Computed values

Calculations on ZnIn2GeP4 (I-42m) with r²SCAN+rVV10 yield a volume of the unit cell of 360.5 Å³ and a number of formula units Z of 2.
Calculations on ZrTaB4 (R-3m) with r2SCAN yield a unit cell volume (hexagonal axes, Z = 6) of 360.4 Å³.
With PBE, we obtain for potassium europium tantalum oxide (KEu2TaO5) (No. 71) a volume of the unit cell (Z = 2) of 282.8 Å³.
Calculations on the Ba-In-Bi compound Ba5In4Bi5 (No. 104) with r²SCAN+rVV10 yield a unit cell volume (Z = 2) of 1018 Å³.